First-principles data

* SnHfPb2O6 (space group P4/mmm, no. 123): DFT (PBE) unit cell volume (Z = 1) 141.8 Å³, volume per atom 14.18 Å³